Ac3P2S [#71] was studied in PBEsol, where its net magnetic moment equals 0.00 μB per formula unit.

TiZr3Sr4O12 [#2] was studied in r2SCAN+rVV10, where its net magnetic moment equals 0.00 μB per formula unit.

Within r2SCAN, Zr3MgLi4N6 [#166] is found to have a net magnetic moment of 0.00 μB per formula unit.

Within r2SCAN, Ti3Mn2N5 [#166] is found to have a net magnetic moment of 0.00 μB per formula unit.

NiCuCaTe3 [#40] was studied in r2SCAN, where its net magnetic moment equals 0.00 μB per formula unit.

Within r2SCAN, scandium tungstate (Sc2W3O12) [#146] is found to have a net magnetic moment of 0.00 μB per formula unit.

Within r2SCAN, NiFe3Si [#12] is found to have a net magnetic moment of 8.12 μB per formula unit.

Within r2SCAN, Ca2ScO3 [Immm] is found to have a net magnetic moment of 0.00 μB per formula unit.

titanium monotelluride (TiTe) [#194] was studied in r2SCAN+rVV10, where its net magnetic moment equals 0.00 μB per formula unit.

Within PBEsol+SOC, CoBaC2O6 [#166] (remark: other calculations of this phase find no net moment) is found to have a net magnetic moment of 3.00 μB per formula unit.

Ba2AsI [R-3m] was studied in r2SCAN, where its net magnetic moment equals 0.00 μB per formula unit.

CsRbSn2I4Br2 [P21] was studied in r2SCAN+rVV10, where its net magnetic moment equals 0.00 μB per formula unit.

Within PBEsol, CoSrGe2O6 [#15] (remark: other calculations of this phase find no net moment) is found to have a net magnetic moment of 3.0 μB per formula unit.

Within r2SCAN, Zr2CoN2Se2 [#166] (remark: the magnetic order is undecided) is found to have a net magnetic moment of 0.00 μB per formula unit.

SnSb2Se [R3m] was studied in HSE06+D3, where its net magnetic moment equals 0.00 μB per formula unit.

Within r2SCAN+rVV10, cesium nonachlorodibismuthate (Cs3Bi2Cl9) [#160] is found to have a net magnetic moment of 0.00 μB per formula unit.